r2SCAN meta-GGA run on ScNiCu (Cmcm), (011)-oriented surface, no spin finished: E_surf = 1.57 J m⁻²
r2SCAN meta-GGA run on HfIrSn (P-62c), (10-12)-oriented surface finished: E_surf = 1.57 J m⁻²
r²SCAN+rVV10 run on BaSnS3 (Pnma), (112)-oriented surface, top layer half a layer of S, then half a layer of S and 2 S finished: E_surf = 0.62 J m⁻²
r2SCAN meta-GGA run on V2SiC (P63/mmc), (10-11) surface finished: E_surf = 2.31 J m⁻²
r2SCAN meta-GGA run on HoMoB4 (Pbam), (110)-oriented surface finished: E_surf = 2.84 J m⁻²
r2SCAN meta-GGA run on Ra2InPaO6 (P4/mmm), (102)-oriented surface (remark: may be polar) finished: E_surf = 1.17 J m⁻²
r²SCAN+rVV10 run on Hg2CdTe2Se (Imm2), (010)-oriented surface finished: E_surf = 0.25 J m⁻²
r²SCAN+rVV10 run on K3AgAl4O8 (P21/c), (011)-oriented surface finished: E_surf = 1.23 J m⁻²
r2SCAN meta-GGA run on Ta5Ge3B (P63/mcm), (10-10)-oriented surface finished: E_surf = 1.98 J m⁻²
r²SCAN+rVV10 run on BaSrIr (P21/m), (100) surface finished: E_surf = 0.33 J m⁻²
r²SCAN+rVV10 run on LiMg2SbP (Cm), (112)-oriented surface finished: E_surf = 0.60 J m⁻²
r2SCAN meta-GGA run on Ba2ScGaSnO3 (P4/nmm), (102)-oriented surface finished: E_surf = 0.67 J m⁻²
r2SCAN meta-GGA run on BaMg2Sn2 (P4/nmm), (100) surface, 9.7 Å film finished: E_surf = 0.71 J m⁻²
r2SCAN meta-GGA run on SrCu4Al (Cmmm), (201)-oriented surface finished: E_surf = 1.10 J m⁻²
r²SCAN+rVV10 run on Zr2Te3 (R-3), (0001) surface finished: E_surf = 0.75 J m⁻²
r2SCAN meta-GGA run on RuAsSe (P21/c), (010)-oriented surface finished: E_surf = 1.19 J m⁻²
r2SCAN meta-GGA run on AlIrO4 (Cmmm), (110) surface, ending in half a plane of Al over O finished: E_surf = 1.92 J m⁻²
r²SCAN+U+rVV10 run on CuO (P-1), (001) surface finished: E_surf = 0.63 J m⁻²
r2SCAN meta-GGA run on Ti2MnC2H (P4/nmm), (110)-oriented surface finished: E_surf = 1.61 J m⁻²
r²SCAN+U run on Li2FeAlO4 (C2221), (110)-oriented surface finished: E_surf = 1.24 J m⁻²
DFT (PBEsol) run on Al2MoO6 (P42/mnm), (001)-oriented surface, 8.6 Å film finished: E_surf = 1.40 J m⁻²
r2SCAN meta-GGA run on Na3VOS3 (Cmc21), (110)-oriented surface, top layer NaS, then Na finished: E_surf = 0.31 J m⁻²
optPBE-vdW run on Rb2WF4Cl2 (C2/m), (010) surface, 12.3 Å film (remark: doubtful: it includes the strain energy of another functional's geometry) finished: E_surf = 0.45 J m⁻²
r²SCAN+rVV10 run on ZnTe (F-43m), (211) surface finished: E_surf = 0.61 J m⁻²; vs experiment: ZnTe (F-43m): surface energy = 0.56 J/m² ((110) face, fracture energy, fracture experiments)